crystal & space group & theory & magnetic moment per formula unit [μB] \\
\hline
La$_4$Sc & No. 139 & r2SCAN meta-GGA & 0.72 \\